Computed values

PBEsol gives Ba₂Zr₂Al₇As [No. 164] a volume of the conventional unit cell of 287.3 Å³ and a number of formula units Z of 1.

PBEsol predicts that LuYOsMg [No. 216] has a volume of the conventional unit cell (Z = 4) of 330.4 Å³.

r²SCAN gives La₄NiIn [No. 15] a volume of the conventional unit cell (Z = 4) of 741.1 Å³.

r²SCAN predicts that TmCoGe [No. 62] has a volume of the conventional unit cell of 203.8 Å³ and a number of formula units Z of 4.

HSE06 predicts that KLiCuPO₄ [No. 18] has a volume of the conventional unit cell of 201.1 Å³, a number of formula units Z of 2 and a volume per atom of 12.57 Å³.

PET-OMat-S (machine-learned potential) predicts that BaSrCdPBi [No. 36] has a volume of the conventional unit cell of 668.8 Å³ and a number of formula units Z of 4.

PBE gives NbTi3Al4 [P4/mmm] a volume of the conventional unit cell of 131.0 Å³, a number of atoms in the cell of 8 and a volume per atom of 16.37 Å³.

rev-vdW-DF2 predicts that SrPdN [No. 131] has a volume of the conventional unit cell of 112.0 Å³, a number of formula units Z of 2 and a volume per atom of 18.66 Å³.